Calculated properties

Compound & Symmetry & Functional & ρ × λ parallel to the c axis [10⁻¹⁶ Ω m²] \\
\hline
SrMgZn$_2$Al$_2$ & P$\bar{3}$m1 & PBEsol & 16.93 \\